Within r²SCAN0, FeI2 (P-3m1, #164) is found to have a cell volume (Z = 1) of 102.3 Å³.

Within PET-OMAD-S (machine-learned potential), BaCaIrGa (R3m, #160) is found to have a unit-cell volume (hexagonal axes) of 376.0 Å³ and a number of atoms in the cell of 12.

Within DFT (PBEsol), Ca3V2O8 (C2/m, #12) is found to have a volume of the conventional unit cell (Z = 2) of 333.4 Å³ and a volume per atom of 12.82 Å³.

Within DFT (r2SCAN), PrPdZn (P-62m, #189) is found to have a cell volume V of 191.0 Å³ and a number of atoms in the cell of 9.

Within r²SCAN+rVV10, ZrTaTe4 (P-3m1, #164) is found to have a unit cell volume (6 atoms) of 173.1 Å³.

MnRh5Zn6 (Immm, #71) was studied in DFT (r2SCAN), where its cell volume V (Z = 2) equals 323.8 Å³.

Within DFT (r2SCAN), KSbO2 (C2/c, #15) is found to have a cell volume (16 atoms) of 300.5 Å³ and a volume per atom of 18.78 Å³.

Within rev-vdW-DF2, Hf3S4Se2 (P-3m1, #164) is found to have a unit cell volume (Z = 1) of 206.5 Å³ and a volume per atom of 22.95 Å³.

Within mBEEF, SrMgO2 (P3121, #152) is found to have a conventional cell volume (Z = 3) of 185.3 Å³.

Within hybrid DFT (HSE06), MgSc2B6 (P6/mmm, #191) is found to have a unit-cell volume (9 atoms) of 88.40 Å³ and a volume per atom of 9.822 Å³.

Cu5Ti5Ta4VO25 (P21, #4) was studied in DFT (r2SCAN), where its unit cell volume equals 1074 Å³, its number of formula units Z equals 2 and its volume per atom equals 13.43 Å³.

Within DFT (PBEsol), Mn2Fe2N (P4/mmm, #123) is found to have a unit cell volume of 49.48 Å³, a number of atoms in the cell of 5 and a volume per atom of 9.897 Å³.

Within PET-OMAD-S (machine-learned potential), hexagonal HfB2 is found to have a unit cell volume of 29.27 Å³ and a number of formula units Z of 1.

NaBiS2 (Fd-3m, #227) was studied in DFT (PBE), where its unit-cell volume (64 atoms) equals 1560 Å³.

Within DFT (r2SCAN), LuFeSi (P4/nmm, #129) is found to have a unit cell volume of 98.91 Å³, a number of atoms in the cell of 6 and a volume per atom of 16.49 Å³.

Within DFT (r2SCAN), NbCoSi (P4/nmm, #129) is found to have a cell volume V (6 atoms) of 80.16 Å³.

Within DFT (r2SCAN), MgMoN2 (P63/mmc, #194) is found to have a unit-cell volume (8 atoms) of 77.12 Å³.

Within DFT (PBEsol), Pb4S3Se (R-3m, #166) is found to have a unit cell volume (hexagonal axes) of 630.7 Å³ and a number of formula units Z of 3.

TaVS4 (P-6m2) was studied in PBE+D3(BJ), where its unit-cell volume (Z = 1) equals 106.5 Å³.

Within DFT (r2SCAN), Pb3SnSeTe2S (Pmm2, #25) is found to have a conventional cell volume (8 atoms) of 248.7 Å³ and a volume per atom of 31.08 Å³.

wolframite-type ScTaO4 (P2/c, #13) was studied in DFT (r2SCAN), where its volume of the conventional unit cell (Z = 2) equals 139.8 Å³ and its volume per atom equals 11.65 Å³.

Within DFT (r2SCAN), La4TiZrO10 (Amm2, #38) is found to have a unit cell volume of 547.3 Å³ and a number of formula units Z of 2.

Within DFT (PBEsol), GeSnO4 (F-43m, #216) is found to have a cell volume V (24 atoms) of 590.6 Å³.

Ba2Ca2Zn (I4/mmm, #139) was studied in r²SCAN+rVV10, where its unit cell volume equals 428.7 Å³, its number of atoms in the cell equals 10 and its volume per atom equals 42.87 Å³.